Calculated properties

With r²SCAN+rVV10, we obtain for ZnBa<sub>2</sub>P<sub>2</sub> (space group Ibam) a distance to the convex hull of 0.0 meV/atom, an energy of cohesion of 3.76 eV per atom and a ρ<sub>calc</sub> of 4.73 g/cm^3.
Calculations on Cs<sub>2</sub>P<sub>2</sub>Se<sub>6</sub> (space group Immm) with r²SCAN+rVV10 yield a distance to the convex hull of 0.0 meV/atom, an energy of cohesion of 3.16 eV per atom and a ρ<sub>calc</sub> of 4.13 g/cm^3.
Calculations on RbC<sub>4</sub>O<sub>3</sub>SF<sub>9</sub> (space group P2<sub>1</sub>/c) with r²SCAN+rVV10 yield a distance to the convex hull of 146 meV/atom, an energy of cohesion of 4.51 eV per atom and a ρ<sub>calc</sub> of 2.75 g/cm^3.
Calculations on Ba<sub>3</sub>Sb<sub>2</sub> (space group R-3c) with r²SCAN+rVV10 yield a distance to the convex hull of 109 meV/atom, an energy of cohesion of 3.64 eV per atom, a ρ<sub>calc</sub> of 4.25 g/cm^3 and a SOC-corrected formation energy of -1.193 eV per atom. Experiment gives Ba3Sb2 (phase not stated) a formation enthalpy of -733 kJ/mol.